DFT results

B3 N1 P2 [No. 156]
functional: PET-OMAD-S (machine-learned potential)
conventional cell volume (12 atoms): 116.3 Å³
volume per atom: 9.689 Å³

Al1 As2 Ga4 P3 [No. 160]
functional: DFT-r2SCAN
volume of the unit cell (hexagonal axes): 638.1 Å³
number of atoms in the cell: 30

Zn3Ga3Si2TaO14 [P321]
functional: DFT-HSE06
unit cell volume: 256.8 Å³
number of atoms in the cell: 23

Ca1 Co2 La1 N2 [No. 115]
functional: DFT-r2SCAN
volume of the unit cell (6 atoms): 93.84 Å³

Cu3 Ge1 [No. 194]
functional: DFT-PBEsol
conventional cell volume: 98.09 Å³
number of formula units Z: 2
volume per atom: 12.26 Å³

C1 Ga1 Ta2 [No. 160]
functional: DFT-r2SCAN
unit cell volume (hexagonal axes, 12 atoms): 169.6 Å³

Al1 Cs1 Te2 [No. 140]
functional: DFT-PBEsol
cell volume V: 567.3 Å³
number of atoms in the cell: 16
volume per atom: 35.46 Å³

Li1 Na1 S2 [No. 194]
functional: DFT-PBEsol
volume of the unit cell: 149.8 Å³
number of formula units Z: 2